DFT results

Compound & Symmetry & Theory & Result \\
\hline
Mg$_{3}$VAu$_{12}$ & #123 & r2SCAN meta-GGA & V 3d contribution to N(E$_{F}$) in states per eV per V atom 2.13; Au 5d contribution to N(E$_{F}$) in states per eV per Au atom 0.10 \\
CaLa$_{3}$Pd$_{8}$ & #160 & r2SCAN meta-GGA & Ca 3d contribution to N(E$_{F}$) in states per eV per Ca atom 0.18; La 5d contribution to N(E$_{F}$) in states per eV per La atom 0.52; La 4f contribution to N(E$_{F}$) in states per eV per La atom 0.055; Pd 4d contribution to N(E$_{F}$) in states per eV per Pd atom 0.19 \\